{"formula": "ZnZrN₂", "sg": "R3̄m, #166", "xc": "DFT (r2SCAN)", "volume [Å³ per atom]": 11.3}
{"formula": "LaCuAu4Ga2", "sg": "R-3m", "xc": "DFT (r2SCAN)", "density of states at the Fermi level with spin-orbit coupling [per eV per atom]": 0.35}